Computed values

Compound  Space group  Theory  Result
cubic Sc6ZrSe8  No. 225  r²SCAN  E above hull 47 meV per atom; E_coh per atom 5.17 eV/atom; DOS at E_F 0.55 per eV per atom; Sommerfeld constant without mass enhancement 19.5 mJ/(mol K²); mass per unit volume 5.15 g/cm3
monoclinic V2RhGe  No. 11  r²SCAN  E above hull 49 meV per atom; E_coh per atom 5.10 eV/atom; DOS at E_F 0.72 per eV per atom; Sommerfeld constant without mass enhancement 6.80 mJ/(mol K²); mass per unit volume 8.41 g/cm3
orthorhombic Ca2NiIr2  No. 71  r²SCAN  E above hull 34 meV per atom; E_coh per atom 5.01 eV/atom; DOS at E_F 0.43 per eV per atom; Sommerfeld constant without mass enhancement 5.10 mJ/(mol K²); mass per unit volume 8.83 g/cm3; ΔH_f (incl. SOC) -0.395 eV/atom
tetragonal FeCo3  No. 123  r²SCAN  E above hull 1 meV per atom; E_coh per atom 4.82 eV/atom; DOS at E_F 0.62 per eV per atom; Sommerfeld constant without mass enhancement 5.84 mJ/(mol K²); mass per unit volume 8.64 g/cm3
hexagonal Sc3Rh2Ga3Ge  No. 189  r²SCAN  E above hull 131 meV per atom; E_coh per atom 4.71 eV/atom; DOS at E_F 0.51 per eV per atom; Sommerfeld constant without mass enhancement 10.71 mJ/(mol K²); mass per unit volume 6.67 g/cm3
orthorhombic Ba12Ag5In  No. 71  r²SCAN  E above hull 13 meV per atom; E_coh per atom 2.50 eV/atom; DOS at E_F 0.68 per eV per atom; Sommerfeld constant without mass enhancement 28.8 mJ/(mol K²); mass per unit volume 4.84 g/cm3
monoclinic CoTiTe4  No. 10  r2SCAN+rVV10  E above hull 95 meV per atom; E_coh per atom 3.74 eV/atom; DOS at E_F 0.42 per eV per atom; Sommerfeld constant without mass enhancement 6.00 mJ/(mol K²); mass per unit volume 6.73 g/cm3; ΔH_f (incl. SOC) -0.418 eV/atom
orthorhombic MnPdSi  No. 62  r²SCAN  E above hull 10 meV per atom; E_coh per atom 4.52 eV/atom; DOS at E_F 0.32 per eV per atom; Sommerfeld constant without mass enhancement 2.22 mJ/(mol K²); mass per unit volume 7.42 g/cm3
orthorhombic TiIr2  No. 65  r²SCAN  E above hull 1 meV per atom; E_coh per atom 7.16 eV/atom; DOS at E_F 0.56 per eV per atom; Sommerfeld constant without mass enhancement 3.93 mJ/(mol K²); mass per unit volume 16.49 g/cm3; ΔH_f (incl. SOC) -0.847 eV/atom
cubic BaMg3Pd  No. 221  r²SCAN  E above hull 30 meV per atom; E_coh per atom 2.58 eV/atom; DOS at E_F 0.58 per eV per atom; Sommerfeld constant without mass enhancement 6.80 mJ/(mol K²); mass per unit volume 3.81 g/cm3
orthorhombic RhCu6Au2  No. 38  r²SCAN  E above hull 87 meV per atom; E_coh per atom 3.91 eV/atom; DOS at E_F 0.34 per eV per atom; Sommerfeld constant without mass enhancement 7.11 mJ/(mol K²); mass per unit volume 12.11 g/cm3; ΔH_f (incl. SOC) 0.042 eV/atom
CoPd2Pt5  Fmmm  r²SCAN  E above hull 17 meV per atom; E_coh per atom 5.25 eV/atom; DOS at E_F 1.02 per eV per atom; Sommerfeld constant without mass enhancement 19.28 mJ/(mol K²); mass per unit volume 17.49 g/cm3; ΔH_f (incl. SOC) -0.071 eV/atom
Hf2W4Al3C3  C2/c  r²SCAN  E above hull 85 meV per atom; E_coh per atom 6.90 eV/atom; DOS at E_F 0.41 per eV per atom; Sommerfeld constant without mass enhancement 11.8 mJ/(mol K²); mass per unit volume 12 g/cm3; ΔH_f (incl. SOC) -0.365 eV/atom
cubic Y4FeGa12  No. 229  r²SCAN  E above hull 21 meV per atom; E_coh per atom 3.80 eV/atom; DOS at E_F 0.26 per eV per atom; Sommerfeld constant without mass enhancement 10.5 mJ/(mol K²); mass per unit volume 6.62 g/cm3
ScPt6Zn5  Cmmm  r²SCAN  E above hull 10 meV per atom; E_coh per atom 4.56 eV/atom; DOS at E_F 0.25 per eV per atom; Sommerfeld constant without mass enhancement 7.1 mJ/(mol K²); mass per unit volume 14.58 g/cm3; ΔH_f (incl. SOC) -0.738 eV/atom
tetragonal Tb2CdGe2  No. 127  r²SCAN  E above hull 0.0 meV per atom; DOS at E_F 0.29 per eV per atom; Sommerfeld constant without mass enhancement 3.45 mJ/(mol K²); mass per unit volume 8.53 g/cm3